Q: What does r2SCAN give for Mg3ZrRh4 (space group R-3m)?
A: The resistivity times mean free path along worst axis is 13.1 ×10⁻¹⁶ Ω m².

Task: estimate the r2SCAN result for Ag3Sn (space group Imm2).
Answer: reflectance at 589 nm 75.72 %, refractive index at 589 nm 1.806, extinction coefficient at 589 nm 4.677, refractive index at 193 nm 0.923 and extinction coefficient at 193 nm 1.581

Task: estimate the r2SCAN+rVV10 result for P-6m2 GaSe(0001) on Pa-3 MgSe2(100).
Answer: work of separation 0.22 J/m², shortest distance across 3.34 Å and interface dipole -0.12 eV

Q: What does PBEsol give for Be2Zn2TeSe3 (space group Pm, monoclinic)?
A: The volume is 20.8 Å³ per atom.

Q: What does r2SCAN give for LaAuZn4 (space group Cmcm)?
A: The unscreened plasma energy of free electrons is 4.20 eV, the least unscreened plasma energy over polarisations is 3.81 eV, the lowest plasmon is 11.70 eV, the plasmonic quality −ε1/ε2 at 633 nm is 0.88, the sunlight absorbed by an opaque piece is 30 % and the daylight through a 10 nm film is 29 %.

Task: estimate the r2SCAN result for ScPd2Si2 (space group P4/nmm, tetragonal).
Answer: states at the Fermi level 0.51 per eV per atom

Task: estimate the r2SCAN+U+rVV10 result for CdFe2Br8 (space group C2/m, monoclinic).
Answer: distance to the next valence band of its spin 0.00 eV

Task: estimate the r2SCAN with independent particles and G0W0's gap, where absorption reaches 1 per μm result for niningerite (MgS) (structure from r2SCAN relaxation) (remark: by direct transitions alone, 0.91 eV above the indirect gap).
Answer: computed optical gap 5.67 eV

Task: estimate the r2SCAN result for LuScNi4B4C2 (space group P4/mmm, tetragonal).
Answer: volume 10.2 Å³ per atom

Q: What does r2SCAN+rVV10 give for Tl3AcSb2Te6 (space group C2/m, monoclinic)?
A: The computed band gap is 0.88 eV.

Q: What does r2SCAN give for nitrogen substituted for arsenic at the interface of In0.25Ga0.75As grown on GaAs(001) (1.56×10¹⁴ cm⁻²)?
A: The energy relative to the main interface site (in place of As, in the interior of GaAs) is 0.17 eV, the energy relative to the main interface site (in place of As, in the eighth atomic layer of GaAs) is 0.17 eV, the energy relative to the main interface site (in place of As, in the fourth atomic layer of GaAs) is 0.17 eV, the energy relative to the main interface site (in place of As, in the second atomic layer of GaAs) is 0.17 eV, the energy relative to the main interface site (in place of As, in the first atomic layer of In0.25Ga0.75As) is 0.00 eV and the energy relative to the main interface site (in place of As, in the interior of In0.25Ga0.75As) is 0.00 eV.

Task: estimate the r2SCAN result for YPd4Pt (space group C2/m, monoclinic).
Answer: width of hyperbolic range 0.00 eV and mean interband ε2 from 800 to 2500 nm 40

Q: What does HSE06 give for CrMoF5 (space group P21/c)?
A: The sizes of the largest moments within atomic spheres (Cr) is 3.08 μB and the sizes of the largest moments within atomic spheres (Mo) is 1.68 μB.

Q: What does r2SCAN give for CoMn5S8 (space group F-43m, cubic)?
A: The states at the Fermi level per eV per atom of its element (Co 3d) is 0.85, the states at the Fermi level per eV per atom of its element (Mn 3d) is 0.36 and the states at the Fermi level per eV per atom of its element (S 3p) is 0.31.

Q: What does HSE06 with r2SCAN's spin-orbit shift give for 1L-cadmium iodide/1L-tungsten diselenide?
A: The computed lower sheet's gap is 1.72 eV and the computed upper sheet's gap is 3.12 eV.

Task: estimate the r2SCAN result for Cu2AgAu (space group Cm, monoclinic).
Answer: mean Bader charge (Cu) 0.20 e, mean Bader charge (Ag) 0.01 e and mean Bader charge (Au) -0.40 e

Task: estimate the r2SCAN result for MgAu5As (space group P4/mmm, tetragonal).
Answer: plasma frequency 6.87 eV, rms Fermi velocity 10.1 ×10⁵ m/s, resistivity times mean free path 11.1 ×10⁻¹⁶ Ω m², lowest plasma frequency 6.68 eV, highest plasma frequency 7.23 eV and resistivity times mean free path along best axis 10.4 ×10⁻¹⁶ Ω m²

Task: estimate the r2SCAN result for CuTi4N2S (space group P-6m2, hexagonal).
Answer: reflectance (450 nm) 51 %, reflectance (550 nm) 54 %, reflectance (633 nm) 54 % and reflectance (650 nm) 54 %

Q: What does r2SCAN give for NaGaO2 (space group I-42d)?
A: The formation energy is -2.08 eV per atom.

Task: estimate the r2SCAN+U result for Li4AgCu3F12 (space group Im-3, cubic).
Answer: wavelength (dip in reflectance) 490 nm and reflectance (dip in reflectance) 3 %

Q: What does r2SCAN give for Lu2OSeF2 (space group R-3m, rhombohedral) (in the La2OSeF2 lattice)?
A: The lowest optical phonon at the zone centre (negative if imaginary) is -66.33 cm⁻¹.

Task: estimate the r2SCAN+rVV10 result for GeSn2Se6 (space group C2/m, monoclinic) (remark: doubtful).
Answer: hole mass (harmonic mean over directions) 0.433 m_e

Task: estimate the r2SCAN+rVV10 result for hafnium ditelluride (0001) (P-3m1) deposited on Ag3AsSe3(11-20) (R3c) (remark: this method failed a lab check: work of separation).
Answer: work of separation 0.307 J/m²

Q: What does r2SCAN give for 3C-SiC(001) covered by zirconium monohydride?
A: The interface energy is 0.87 J/m².

Task: estimate the r2SCAN result for Sr2InRhO6 (space group Fm-3m, cubic).
Answer: volume 13.1 Å³ per atom

Q: What does a dielectric-dependent hybrid + spin-orbit coupling give for a strontium titanate/LaAl0.5Ga0.5O3 heterostructure grown on SrTiO3(001)?
A: The hole barrier from the first layer into the second is 0.251 eV, the computed first layer's gap is 3.447 eV and the computed second layer's gap is 5.631 eV.

Q: What does r2SCAN give for CaMg2MnS4 (space group I4/mmm)?
A: The distance to the next valence band of its spin is 0.26 eV.

Q: What does r2SCAN give for Nb6IrGa (space group Pm-3, cubic)?
A: The states at the Fermi level per eV per atom of its element (Nb 4d) is 0.91, the states at the Fermi level per eV per atom of its element (Ir 5d) is 0.31, the states at the Fermi level per eV per atom of its element (Ga 4s) is 0.044 and the states at the Fermi level per eV per atom of its element (Ga 4p) is 0.16.

Task: estimate the r2SCAN+rVV10 result for C10H22Cl2N2O4 (space group P-1, triclinic).
Answer: computed band gap 5.36 eV

Q: What does r2SCAN+rVV10 give for Pb5GeBr12 (space group C2/m, monoclinic)?
A: The volume is 34.1 Å³ per atom.

Q: What does r2SCAN+U and HSE06 give for Ca4MnO5 (space group I4/m, tetragonal)?
A: The static dielectric constant is 37.5.

Q: What does r2SCAN+U give for K2FeF5 (space group Pnma, orthorhombic)?
A: The mean Bader charge (K) is 0.90 e, the mean Bader charge (Fe) is 2.11 e and the mean Bader charge (F) is -0.78 e.